DFT-r2SCAN gives trigonal MgHgSe2 (space group P3m1, #156) a cell volume (4 atoms) of 111.7 Å³.
r2SCAN+U+rVV10 predicts that CrMoF7 (space group P21) has a volume of the conventional unit cell of 474.1 Å³, a number of formula units Z of 4 and a volume per atom of 13.17 Å³.
DFT-PBEsol predicts that tetragonal Ba2SrGaO (space group P4/mmm, #123) has a volume of the conventional unit cell (Z = 1) of 145.5 Å³ and a volume per atom of 29.10 Å³.
SOGGA gives triclinic ScAl5As5Se (space group P1, #1) a volume of the unit cell of 221.2 Å³, a number of formula units Z of 1 and a volume per atom of 18.43 Å³.
PET-OMat-S (machine-learned potential) predicts that CuPt-ordered Ga2AsSb (space group R3m) has a volume of the conventional unit cell (hexagonal axes) of 322.9 Å³ and a number of atoms in the cell of 12.
MACE-MPA-0 (machine-learned potential) predicts that orthorhombic MnFePtPd (space group Pmmm, #47) (remark: not the ground state) has a unit cell volume of 57.62 Å³, a number of atoms in the cell of 4 and a volume per atom of 14.41 Å³.
PET-OMat-S (machine-learned potential) gives Cd7Sn3 (space group C2/m) a volume of the unit cell (20 atoms) of 494.4 Å³ and a volume per atom of 24.72 Å³.
DFT-HSE06 predicts that monoclinic Be2AlPN4 (space group Pc, #7) has a unit-cell volume of 133.9 Å³, a number of formula units Z of 2 and a volume per atom of 8.370 Å³.
DFT-PBEsol predicts that cubic tantalum hemicarbide (Ta2C) (space group Fd-3m, #227) has a unit cell volume of 655.1 Å³ and a number of atoms in the cell of 48.
r2SCAN+U predicts that CaBiNiO5 (space group P21/c) has a unit-cell volume (Z = 4) of 482.6 Å³.
DFT-PBEsol predicts that TaTiV3W (space group R3m) has a cell volume V (hexagonal axes) of 270.8 Å³ and a number of formula units Z of 3.
DFT-PBE predicts that monoclinic ScInAlN3 (space group Cc, #9) has a cell volume V of 324.0 Å³ and a number of formula units Z of 4.
DFT-r2SCAN predicts that TcIr3 (space group P63/mmc) has a unit cell volume of 113.0 Å³, a number of formula units Z of 2 and a volume per atom of 14.13 Å³.
DFT-PBEsol gives monoclinic Ir3Ni3Cu (space group Cm, #8) a conventional cell volume (14 atoms) of 171.5 Å³ and a volume per atom of 12.25 Å³.
PBEsol+D3(BJ) predicts that SeS (space group P4/mmm) has a unit-cell volume of 36.97 Å³ and a number of formula units Z of 1.
DFT-r2SCAN predicts that orthorhombic niobium digermanide (NbGe2) (space group Fddd, #70) has a conventional cell volume (Z = 8) of 391.7 Å³.
DFT-r2SCAN gives monoclinic Ti3ON (space group C2/m, #12) a cell volume V of 223.6 Å³ and a number of atoms in the cell of 20.
DFT-r2SCAN gives orthorhombic Y2LuHf3Ir6 (space group Immm, #71) a unit cell volume (24 atoms) of 440.0 Å³ and a volume per atom of 18.34 Å³.
HSEsol predicts that tetragonal Ta4WMo (space group P4/mmm, #123) has a unit cell volume of 101.0 Å³ and a number of atoms in the cell of 6.
DFT-r2SCAN gives lenaite (silver iron sulfide) a unit cell volume of 332.3 Å³ and a number of formula units Z of 4.
PET-MAD-S 1.6 (machine-learned potential) predicts that AuGaS3 (space group Cc) has a volume of the conventional unit cell (Z = 4) of 415.5 Å³.
r2SCAN+rVV10 gives cubic CaLa3 (space group Pm-3m, #221) a cell volume of 149.5 Å³ and a number of formula units Z of 1.
DFT (LDA) predicts that monoclinic SiPN3 (space group Cc, #9) has a conventional cell volume (Z = 4) of 221.6 Å³.
DFT-r2SCAN gives cubic germanium telluride (space group Fm-3m, #225) a volume of the unit cell of 213.1 Å³, a number of atoms in the cell of 8 and a volume per atom of 26.63 Å³.